CaBi2O6 (space group P42/mnm), holes | r2SCAN + SOC (remark: The undoped crystal's own electrons and holes change the coefficient by 10 μV/K or more up to 10¹⁹ per cm³ at 300 K, up to 10²⁰ at 600 K and up to 10²¹ at 900 K, and the second set's often at heavier doping and lower temperature too. Those values, of which some even have their sign reversed, hang on the gap, and on giving electrons and holes the same relaxation time. r2SCAN usually makes a gap too narrow. HSE06 gives these bands a gap of 0.99 eV) | thermoelectric power (TEP) at 600 K with doping of 1e+18 per cubic centimetre -132 μV K⁻¹ | thermoelectric power (TEP) at 600 K with doping of 1e+19 per cubic centimetre -103 μV K⁻¹ | thermoelectric power (TEP) at 600 K with doping of 1e+20 per cubic centimetre 190 μV K⁻¹ | thermoelectric power (TEP) at 600 K with doping of 1e+21 per cubic centimetre 122 μV K⁻¹
ZrMoN (space group P4/nmm), wavelength: 555, thickness: 200 | PBEsol, from the optical spectrum | Drude plasma frequency 5.17 eV
Ba2MgSi2O7 (space group C2/c) | r2SCAN+U, at the ground state's structure | estimated depth of the Ce³⁺ 5d level below the conduction band edge 1.13 eV
YAu4Sn2 (space group R-3m) | DFT-r2SCAN | L* value 86 | CIELAB red-green coordinate a* 1 | CIE b* 18 | chroma (C*_ab) 18
ZnMg3 (space group P-6m2) | DFT-PBEsol | basal-plane ρλ 10.10 10⁻¹⁶ Ω m² | ρλ along the c-axis 9.331 10⁻¹⁶ Ω m²
CaY2S4 (space group Pnma), neutral vacant calcium site (VCa), calcium chemical potential at its upper limit | DFT-r2SCAN | change in net magnetisation 0.0 Bohr magnetons
TaClF8 (space group Pcca) | r2SCAN+rVV10 (remark: has imaginary modes) | lowest phonon frequency ω_min (imaginary shown as negative) -23 cm-1 | max. phonon frequency 780 cm-1
Sr2GaSi3 (space group Fmmm) | DFT-r2SCAN | Sr-4d N(E_F) per eV per Sr atom 0.51 | Ga-4s N(E_F) per eV per Ga atom 0.10 | Ga-4p N(E_F) per eV per Ga atom 0.26 | Si-3p N(E_F) per eV per Si atom 0.23
Mg3SnTe4 (space group P2/c) | r2SCAN+rVV10 | specific heat c_v at 298 K 0.276 kJ/(kg K)
Sr3Zn2As4 (space group C2/m) | r2SCAN+rVV10 | interband transition threshold 1.00 eV | opaque-surface solar absorptance α_sol 68 % | visible transmittance T_vis at a film thickness of 10 nm 48 % | energy width ΔE of the hyperbolic window 0.11 eV | average interband ε₂ between 800 and 2500 nm 1.1
Zr2Co2Zn (space group P4/mbm) | DFT-r2SCAN | g(E_F) 0.58 per eV per atom
Fe2Au5As3 (space group Cmc21) | r2SCAN+rVV10 | V/N 17.9 Å³ per atom